Calculated properties

When Zr2TaNi in P4/mmm is calculated with r2SCAN, the real permittivity ε′ at 633 nm is -13 and the imaginary part of the dielectric function at 633 nm is 29.
We ran the study of a defect (r²SCAN+rVV10, against HSE06's band edges, with one trapped carrier's self-interaction removed) on a P<sub>S</sub> center in orthorhombic ZnBeS<sub>2</sub> in Pmc2<sub>1</sub> and found that its defect formation energy E<sub>f</sub> (E<sub>F</sub> at midgap, most favorable chemical potentials) is 0.54 eV.
When cubic Ca<sub>2</sub>RuH<sub>6</sub> in Fm-3m (at 300 kelvin) is calculated with r2SCAN, the frequency at 50% cumulative lattice thermal conductivity is 107 cm⁻¹ and the frequency at 90% cumulative lattice thermal conductivity is 181 cm⁻¹.
When the a-Tm<sub>0.8</sub>Y<sub>0.2</sub>O<sub>1.5</sub>/tungsten disulfide monolayer interface is calculated with dielectric-dependent PBE0 (remark: a learned potential made the glass; this method failed its lab check; 4f levels left out), the calculated insulator bandgap E<sub>g</sub> is 5.699 eV.
We ran r²SCAN+DMFT at 600 K, paramagnetic on hexagonal GaTi<sub>3</sub>N<sub>2</sub> in P6<sub>3</sub>/mmc and found that its DMFT mass enhancement 1/Z is 1.19, its DMFT Sommerfeld coefficient per mole of formula units is 13.0 mJ/(mol K²), its instantaneous local moment from dynamical mean-field theory is 1.505 μB, its DMFT persistent local moment is 0.14 μB and its paramagnetic DMFT band gap is 0.0 eV.
We ran r²SCAN+U on triclinic BiMnO(PO<sub>4</sub>) in P-1 and found that its density of states effective mass for electrons is 1.9 m_0, its electron effective density of states (Nc) at 300 K is 6.5e+19 per cm³, its energy offset of the next same-spin conduction band is 0.06 eV, its effective mass (holes) is 16 m_0, its m<sub>dh</sub>* is 18 m_0 and its hole effective density of states (Nv) at 300 K is 1.9e+21 per cm³.
We ran HSE06 on monoclinic Mg<sub>2</sub>Nb<sub>2</sub>O<sub>7</sub> in C2/c and found that its volume is 10.8 Å^3/atom.
We ran r2SCAN on Ca2In6Sn in P-3m1 and found that its interband ε<sub>2</sub> at 0.5 eV is 125, its interband ε<sub>2</sub> at 0.75 eV is 76, its interband ε<sub>2</sub> at 1 eV is 51, its interband ε<sub>2</sub> at 1.25 eV is 40, its interband ε<sub>2</sub> at 1.5 eV is 30 and its interband ε<sub>2</sub> at 2 eV is 21.
We ran r2SCAN on La5Al2Sn5 in C2/m and found that its Sn 5s orbital occupancy per atom is 1.3, its band center ε_5s − E<sub>F</sub> of occupied Sn states is -7.36 eV, its Sn 5p orbital occupancy per atom is 2.8 and its band center ε_5p − E<sub>F</sub> of occupied Sn states is -2.11 eV.
We ran r2SCAN on monoclinic Al<sub>4</sub>SiO<sub>8</sub> in C2/m and found that its phonon cut-off frequency ν<sub>max</sub> is 994 cm⁻¹, its frequency of the uppermost LO branch as q → 0 is 994 cm⁻¹, its first moment of the normalized phonon density of states is 515 cm⁻¹, its Debye temperature θ<sub>D</sub> from the average phonon frequency is 988 K, its largest phonon DOS gap is 0 cm⁻¹ and its phonon zero-point energy E<sub>ZP</sub> is 95.8 meV per atom.
We ran r2SCAN on Sr2Rh2Al3 in C2/m and found that its N(E<sub>F</sub>) is 0.41 per eV per atom.
We ran r²SCAN+U on SrCaFeNbO₆ in F4̄3m and found that its electron band mass is 1.90 m_0.
When rhombohedral cesium hexafluoroantimonate (CsSbF<sub>6</sub>) in R-3 is calculated with r²SCAN with HSE06 band edges (remark: only lower bounds), the Fermi-level limit for hole doping measured upward from the top of the valence band is 0.80 eV and the E<sub>C</sub> − E<sub>F</sub> at the n-type dopability limit is 0.45 eV.
We ran r2SCAN on hexagonal BaLa<sub>4</sub>Si<sub>3</sub>O<sub>13</sub> in P6<sub>3</sub> and found that its density is 5.38 g/cm^3, its decomposition energy ΔE<sub>d</sub> (compound minus competing phases) is -23 meV per atom and its cohesive energy per atom is 6.81 eV/atom.
We ran N12-SX on La substituting for Y in YS2 in C2/m (1 in 8) and found that its calculated widest band gap in the vicinity of the Fermi level is 2.998 eV and its calculated energy gap between occupied and unoccupied states is 2.998 eV.
When Ba4Bi2N in I4/mmm is calculated with r²SCAN+rVV10, the reflectivity at 450 nm is 33 %, the reflectivity at 550 nm is 34 %, the reflectivity at 633 nm is 29 % and the reflectivity at 650 nm is 28 %.
We ran r²SCAN+rVV10 on tetragonal ordered RbI<sub>0.25</sub>Cl<sub>0.75</sub> in I4/mmm and found that its first-neighbor distance r(Rb–Cl) is 3.18 Å and its first-neighbor distance r(Rb–I) is 3.40 Å.
When the I4<sub>1</sub>/a barium molybdate (001)/C2/m alumina(100) interface is calculated with r²SCAN+rVV10 with HSE06 band edges, the E<sub>v</sub>(BaMoO<sub>4</sub>) - E<sub>v</sub>(Al<sub>2</sub>O<sub>3</sub>) is -1.05 eV and the E<sub>c</sub>(BaMoO<sub>4</sub>) - E<sub>c</sub>(Al<sub>2</sub>O<sub>3</sub>) is -2.16 eV.
We ran rVV10 on hexagonal Co<sub>3</sub>Si in P6<sub>3</sub>/mmc (uniaxially strained by -2.4% along [0001]) and found that its volume is 10.5 Å^3/atom.
We ran HSE06 with spin–orbit coupling on conduction electrons in tetragonal silver cadmium iodide (Ag<sub>2</sub>CdI<sub>4</sub>) in I-42m and found that its Seebeck coefficient α for a doping density of 1e+18/cm³ at 300 K is -324 uV/K, its Seebeck coefficient α for a doping density of 1e+19/cm³ at 300 K is -145 uV/K and its Seebeck coefficient α for a doping density of 1e+20/cm³ at 300 K is -40 uV/K.
We ran Boltzmann equation in the hybrid HSE06 on Ho2Ti2O7 in Fd-3m and found that its mean phonon Γ/ω (HSE06, 300 K) is 34.5 %.
We ran r2SCAN on SrAg5 in P6/mmm and found that its ω<sub>p</sub> is 6.5 eV, its square root of the mean-square Fermi velocity is 0.99 ×10⁶ m/s, its logarithmic average phonon frequency ω<sub>log</sub> is 8.5 meV, its coupling-weighted RMS phonon energy is 10 meV, its EPC constant λ × second moment of the phonon energy ⟨ω²⟩ is 30 meV² and its median phonon energy weighted by α²F(ω)/ω is 8.1 meV.
We ran r2SCAN on rhombohedral Y<sub>3</sub>Rh<sub>8</sub>Bi in R3m and found that its absorption cross section per unit volume of a small sphere in water from 400 to 700 nm is 13 μm²/μm³ and its absorption cross section per unit volume of a small sphere in water from 700 to 1350 nm is 2.9 μm²/μm³.
When orthorhombic Ca<sub>2</sub>YSi<sub>5</sub> in Amm2 is calculated with r²SCAN+rVV10, the ΔH<sub>f</sub> is -0.54 eV/atom.
We ran r2SCAN on rhombohedral Li<sub>6</sub>CdF<sub>12</sub> in R-3 and found that its μ_0M_s is 0.23 T and its spin polarization at the Fermi level is -100 %.
We ran r²SCAN with spin–orbit coupling on tetragonal CsAcF<sub>4</sub> in P4/mmm and found that its valence-band spin splitting Δ<sub>v</sub> is 0.00 meV, its spin-splitting coefficient α<sub>VB</sub> is 0.00 eV Å, its conduction-band spin splitting Δ<sub>c</sub> is 0.00 meV and its SOC-induced spin-splitting parameter α (conduction band) is 0.00 eV Å.
When monoclinic CaCuGe<sub>2</sub>O<sub>6</sub> in P2<sub>1</sub>/c is calculated with r2SCAN, the magnetic moment is 0.00 μ_B/atom.
We ran r2SCAN on cubic PrZn in Pm-3m and found that its N(E<sub>F</sub>) is 1.03 per eV per atom.
We ran r2SCAN on hexagonal Hf<sub>2</sub>AuC in P6<sub>3</sub>/mmc and found that its reflectivity at 450 nm is 41 %, its reflectivity at 550 nm is 40 %, its reflectivity at 633 nm is 51 % and its reflectivity at 650 nm is 51 %.
We ran r²SCAN+rVV10 on monoclinic TlAgHgS<sub>2</sub> in C2/m and found that its E<sub>hull</sub> is 45 meV per atom, its cohesive energy per atom is 2.71 eV/atom, its density is 7.80 g/cm^3 and its spin-orbit-corrected formation energy per atom is -0.202 eV/atom.
We ran r²SCAN+rVV10 on monoclinic CsRb<sub>2</sub>SbBr<sub>6</sub> in P2<sub>1</sub>/c and found that its E<sub>hull</sub> is 45 meV per atom, its cohesive energy per atom is 2.90 eV/atom, its density is 3.83 g/cm^3 and its spin-orbit-corrected formation energy per atom is -1.477 eV/atom.
We ran HSE06 on rhombohedral CaRuPb<sub>2</sub>O<sub>6</sub> in R-3 (uniaxially strained by +4.5% along [1-100]) and found that its magnetic moment is 0.20 μ_B/atom.